cubic yttrium(III) oxide (space group No. 206), Ca_{Y}–Hf_{Y} center
functional: DFT (r2SCAN)
(0/-) charge transition level above the VBM: 4.61 eV

bixbyite indium sesquioxide (space group No. 206), Hf_{In}–V_{In} center
functional: PBE0
remark: Hf_In–v_In(+2) can rearrange into a lower defect; the host may rearrange around Hf_In–v_In(+2); the host may rearrange around Hf_In–v_In(+1)
(2+/+) charge transition level above the VBM: 0.88 eV

Cs2Sn(NH2)6 (space group No. 147), Al_{Sn} center
functional: r2SCAN+rVV10 with HSE06 band edges
(0/-) charge transition level above the VBM: 2.39 eV
(0/-) charge transition level below the CBM: 1.86 eV

Sr3ScP3 (space group P21/c), interstitial Sc
functional: r2SCAN+rVV10 with HSE06 band edges
remark: further charges may be stable
(3+/2+) charge transition level above the VBM: 1.27 eV
(3+/2+) charge transition level below the CBM: 1.08 eV
(2+/+) charge transition level above the VBM: 1.81 eV
(2+/+) charge transition level below the CBM: 0.54 eV